First-principles data

Ba2NiIrSi2 (space group P-4m2, tetragonal); r²SCAN+rVV10; Si 3p electron count per atom (filled states): 3.3; Si 3p-band center vs. EF (occupied states): -3.32 eV
Sr2ScPd3As4 (space group P-4m2, tetragonal); DFT-r2SCAN; As 4p electron count per atom (filled states): 4.0; As 4p-band center vs. EF (occupied states): -3.25 eV
Ti2Fe2Co2InGa (space group P-4m2, tetragonal); DFT-r2SCAN; In 5s electron count per atom (filled states): 1.2; In 5s-band center vs. EF (occupied states): -6.84 eV; In 5p electron count per atom (filled states): 2.8; In 5p-band center vs. EF (occupied states): -3.15 eV; Ga 4s electron count per atom (filled states): 1.2; Ga 4s-band center vs. EF (occupied states): -7.35 eV
PaSiB (space group P-6m2); DFT-r2SCAN; B 2p electron count per atom (filled states): 2.6; B 2p-band center vs. EF (occupied states): -4.18 eV
Ti10Ge3Sb3 (space group P-62m); DFT-r2SCAN; Ti 3d electron count per atom (filled states): 3.0; Ti 3d-band center vs. EF (occupied states): -1.63 eV; Ge 4s electron count per atom (filled states): 1.4; Ge 4s-band center vs. EF (occupied states): -9.13 eV; Ge 4p electron count per atom (filled states): 3.3; Ge 4p-band center vs. EF (occupied states): -3.18 eV
La12YAl3 (space group P4/mmm); DFT-r2SCAN; La 5d electron count per atom (filled states): 2.3; La 5d-band center vs. EF (occupied states): -1.02 eV; La 4f electron count per atom (filled states): 0.1; La 4f-band center vs. EF (occupied states): -0.70 eV; Y 4d electron count per atom (filled states): 1.8; Y 4d-band center vs. EF (occupied states): -0.80 eV
Na3Np2NbN6 (space group P-1, triclinic); DFT-r2SCAN; N 2p electron count per atom (filled states): 3.9; centre of gravity of the occupied N 2p states with respect to the top of the valence band: -3.06 eV
TiTaAuC (space group R3m, rhombohedral); DFT-r2SCAN; Ti 3d electron count per atom (filled states): 2.8; Ti 3d-band center vs. EF (occupied states): -2.52 eV; Ta 5d electron count per atom (filled states): 3.9; Ta 5d-band center vs. EF (occupied states): -3.51 eV; Au 5d electron count per atom (filled states): 9.6; Au 5d-band center vs. EF (occupied states): -4.90 eV